Within DFT-r2SCAN, the 121Sb Mössbauer spectrum of monoclinic AsNiSb (space group P2/m, monoclinic) is found to have an isomer shift (IS) at the Sb site relative to InSb of -0.71 mm/s, a quadrupole coupling eQV_zz at the Sb site of -5.29 mm/s, a principal EFG component V_zz at the Sb site of 12.1 ×10²¹ V/m² and an EFG asymmetry (Sb) of 0.83.

Within DFT-r2SCAN, the 121Sb Mössbauer spectrum of tetragonal As2Pd7Sb2Sn (space group I4/mmm, tetragonal) is found to have an isomer shift (IS) at the Sb site relative to InSb of -1.69 mm/s, a quadrupole coupling eQV_zz at the Sb site of 3.61 mm/s, a principal EFG component V_zz at the Sb site of -8.22 ×10²¹ V/m² and an EFG asymmetry (Sb) of 0.00.

The 121Sb Mössbauer spectrum of hexagonal In2Pd6Sb (space group P-62m, hexagonal) was studied in DFT-r2SCAN, where its isomer shift (IS) at the Sb site relative to InSb equals 1.43 mm/s, its quadrupole coupling eQV_zz at the Sb site equals -4.92 mm/s, its principal EFG component V_zz at the Sb site equals 11.2 ×10²¹ V/m² and its EFG asymmetry (Sb) equals 0.00.

Within DFT-r2SCAN, the 121Sb Mössbauer spectrum of Ca2EuSbO6 (space group Pc) is found to have an isomer shift (IS) at the Sb site relative to InSb of 8.23 mm/s, a quadrupole coupling eQV_zz at the Sb site of 1.09 mm/s, a principal EFG component V_zz at the Sb site of -2.49 ×10²¹ V/m² and an EFG asymmetry (Sb) of 0.77.

The 121Sb Mössbauer spectrum of trigonal CsF6SbSn (space group P3, trigonal) was studied in DFT-r2SCAN, where its isomer shift (IS) at the Sb site relative to InSb equals -6.00 mm/s, its quadrupole coupling eQV_zz at the Sb site equals 15.51 mm/s, its principal EFG component V_zz at the Sb site equals -35.4 ×10²¹ V/m² and its EFG asymmetry (Sb) equals 0.00.

The 121Sb Mössbauer spectrum of orthorhombic Ag2Au5Sb (space group Cmmm, orthorhombic) was studied in DFT-r2SCAN, where its isomer shift (IS) at the Sb site relative to InSb equals -3.03 mm/s, its quadrupole coupling eQV_zz at the Sb site equals -3.30 mm/s, its principal EFG component V_zz at the Sb site equals 7.52 ×10²¹ V/m² and its EFG asymmetry (Sb) equals 0.64.

Within DFT-r2SCAN, the 121Sb Mössbauer spectrum of rhombohedral BaBiO6SbSr (space group R3, rhombohedral) is found to have an isomer shift (IS) at the Sb site relative to InSb of 7.54 mm/s, a quadrupole coupling eQV_zz at the Sb site of 0.16 mm/s, a principal EFG component V_zz at the Sb site of -0.36 ×10²¹ V/m² and an EFG asymmetry (Sb) of 0.00.

Within DFT-r2SCAN, the 121Sb Mössbauer spectrum of orthorhombic PdSb2 (space group Pnnm, orthorhombic) is found to have an isomer shift (IS) at the Sb site relative to InSb of -1.12 mm/s, a quadrupole coupling eQV_zz at the Sb site of -3.12 mm/s, a principal EFG component V_zz at the Sb site of 7.12 ×10²¹ V/m² and an EFG asymmetry (Sb) of 0.03.